monoclinic NbGaO<sub>4</sub> [C2/m], T/K = 600 by DFT-r2SCAN => 50% quantile of the κ<sub>L</sub>-weighted phonon frequency distribution 69 cm-1, 90% quantile of the κ<sub>L</sub>-weighted phonon frequency distribution 328 cm-1
CaNiO12P4 [#15], T/K = 300 by r²SCAN+U => 50% quantile of the κ<sub>L</sub>-weighted phonon frequency distribution 51 cm-1
monoclinic La<sub>4</sub>N<sub>2</sub>S<sub>3</sub> [C2/c], T/K = 600 by DFT-r2SCAN => 50% quantile of the κ<sub>L</sub>-weighted phonon frequency distribution 39 cm-1, 90% quantile of the κ<sub>L</sub>-weighted phonon frequency distribution 334 cm-1
tetragonal Tm<sub>2</sub>Ge<sub>2</sub>O<sub>7</sub>, T/K = 600 by DFT-r2SCAN => 50% quantile of the κ<sub>L</sub>-weighted phonon frequency distribution 55 cm-1, 90% quantile of the κ<sub>L</sub>-weighted phonon frequency distribution 104 cm-1
rhombohedral Ni<sub>2</sub>MnTi<sub>3</sub>P<sub>6</sub>O<sub>24</sub> [R3], T/K = 300 by r²SCAN+U => 50% quantile of the κ<sub>L</sub>-weighted phonon frequency distribution 56 cm-1, 90% quantile of the κ<sub>L</sub>-weighted phonon frequency distribution 166 cm-1
monoclinic Zn<sub>2</sub>MnP<sub>2</sub>O<sub>8</sub> [P2<sub>1</sub>/c], T/K = 300 by r²SCAN+U => 50% quantile of the κ<sub>L</sub>-weighted phonon frequency distribution 52 cm-1, 90% quantile of the κ<sub>L</sub>-weighted phonon frequency distribution 173 cm-1
orthorhombic Y<sub>4</sub>O<sub>4</sub>S<sub>3</sub> [Amm2], T/K = 600 by DFT-r2SCAN => 50% quantile of the κ<sub>L</sub>-weighted phonon frequency distribution 73 cm-1, 90% quantile of the κ<sub>L</sub>-weighted phonon frequency distribution 352 cm-1
NaAlO2 [P41212], at 600 K by DFT-r2SCAN => 50% quantile of the κ<sub>L</sub>-weighted phonon frequency distribution 70 cm-1, 90% quantile of the κ<sub>L</sub>-weighted phonon frequency distribution 419 cm-1
CuCr3(PO4)4 [Pm], at 600 K by r²SCAN+U => 50% quantile of the κ<sub>L</sub>-weighted phonon frequency distribution 72 cm-1, 90% quantile of the κ<sub>L</sub>-weighted phonon frequency distribution 155 cm-1
CoSeO4·H2O [C2/c], at 300 K by r²SCAN+U => 50% quantile of the κ<sub>L</sub>-weighted phonon frequency distribution 60 cm-1
tetragonal Al<sub>4</sub>C<sub>2</sub>SeS [I-4], T/K = 600 by DFT-r2SCAN => 50% quantile of the κ<sub>L</sub>-weighted phonon frequency distribution 94 cm-1, 90% quantile of the κ<sub>L</sub>-weighted phonon frequency distribution 238 cm-1
hexagonal In<sub>2</sub>SrAs<sub>2</sub> [P6<sub>3</sub>/mmc], T/K = 600 by r²SCAN+rVV10 => 50% quantile of the κ<sub>L</sub>-weighted phonon frequency distribution 46 cm-1, 90% quantile of the κ<sub>L</sub>-weighted phonon frequency distribution 112 cm-1
orthorhombic IrInSc<sub>2</sub>O<sub>8</sub> [Cmmm], T/K = 600 by DFT-r2SCAN => 50% quantile of the κ<sub>L</sub>-weighted phonon frequency distribution 68 cm-1, 90% quantile of the κ<sub>L</sub>-weighted phonon frequency distribution 207 cm-1
tetragonal AlN [P4<sub>2</sub>/mnm], T/K = 300 by DFT-r2SCAN => 50% quantile of the κ<sub>L</sub>-weighted phonon frequency distribution 161 cm-1, 90% quantile of the κ<sub>L</sub>-weighted phonon frequency distribution 352 cm-1
tetragonal BeZnTe<sub>2</sub> [I-42d], T/K = 300 by r²SCAN+rVV10 => 50% quantile of the κ<sub>L</sub>-weighted phonon frequency distribution 37 cm-1, 90% quantile of the κ<sub>L</sub>-weighted phonon frequency distribution 96 cm-1
Ba2SrBi2 [P-3m1], at 300 K by r²SCAN+rVV10 => 50% quantile of the κ<sub>L</sub>-weighted phonon frequency distribution 24 cm-1, 90% quantile of the κ<sub>L</sub>-weighted phonon frequency distribution 68 cm-1
Mg5TeSe4 [P3m1], at 300 K by r²SCAN+rVV10 => 50% quantile of the κ<sub>L</sub>-weighted phonon frequency distribution 54 cm-1, 90% quantile of the κ<sub>L</sub>-weighted phonon frequency distribution 97 cm-1
BaIn2Te4 [P4/nbm], at 300 K by r²SCAN+rVV10 => 50% quantile of the κ<sub>L</sub>-weighted phonon frequency distribution 26 cm-1, 90% quantile of the κ<sub>L</sub>-weighted phonon frequency distribution 80 cm-1
orthorhombic MgSiN<sub>2</sub> [Pna2<sub>1</sub>], T/K = 300 by DFT-r2SCAN => 50% quantile of the κ<sub>L</sub>-weighted phonon frequency distribution 112 cm-1, 90% quantile of the κ<sub>L</sub>-weighted phonon frequency distribution 283 cm-1
orthorhombic Ru<sub>4</sub>Si<sub>3</sub> [Pnma], T/K = 300 by DFT-r2SCAN => 50% quantile of the κ<sub>L</sub>-weighted phonon frequency distribution 73 cm-1, 90% quantile of the κ<sub>L</sub>-weighted phonon frequency distribution 182 cm-1
Al<sub>2</sub>ZnO<sub>4</sub> spinel [Fd-3m], T/K = 600 by DFT-r2SCAN => 50% quantile of the κ<sub>L</sub>-weighted phonon frequency distribution 106 cm-1, 90% quantile of the κ<sub>L</sub>-weighted phonon frequency distribution 333 cm-1
A15 Mo<sub>3</sub>Si [Pm-3n], T/K = 300 by DFT-r2SCAN => 50% quantile of the κ<sub>L</sub>-weighted phonon frequency distribution 102 cm-1, 90% quantile of the κ<sub>L</sub>-weighted phonon frequency distribution 242 cm-1
triclinic Y<sub>2</sub>SiO<sub>7</sub>C [P-1], T/K = 600 by DFT-r2SCAN => 50% quantile of the κ<sub>L</sub>-weighted phonon frequency distribution 70 cm-1, 90% quantile of the κ<sub>L</sub>-weighted phonon frequency distribution 242 cm-1
tetragonal ZrP<sub>2</sub>S<sub>6</sub> [P4<sub>2</sub>/m], T/K = 300 by DFT-r2SCAN => 50% quantile of the κ<sub>L</sub>-weighted phonon frequency distribution 35 cm-1, 90% quantile of the κ<sub>L</sub>-weighted phonon frequency distribution 91 cm-1